Calculated properties

Calculations on Ge(NH2)2F2 [C2/m, no. 12] with r2SCAN+rVV10 shifted to the HSE06 gap yield a direct absorption onset at α = 1 μm⁻¹ of 6.81 eV, a theoretical absorption edge offset above E_g of 1.06 eV, a direct absorption onset at α = 10 μm⁻¹ of 7.70 eV, a direct contribution to the absorption coefficient at 589 nm of 0.00 per μm and a maximum theoretical PV efficiency for a 0.5-micrometer-thick absorber (direct absorption only) of 0.0 %.
With r2SCAN+rVV10 shifted to the HSE06 gap, we obtain for C30H24CdN4O8 [P-1, no. 2] a direct absorption onset at α = 1 μm⁻¹ of 3.40 eV, a theoretical absorption edge offset above E_g of 0.04 eV, a direct absorption onset at α = 10 μm⁻¹ of 4.03 eV, a direct contribution to the absorption coefficient at 589 nm of 0.00 per μm and a maximum theoretical PV efficiency for a 0.5-micrometer-thick absorber (direct absorption only) of 1.4 %.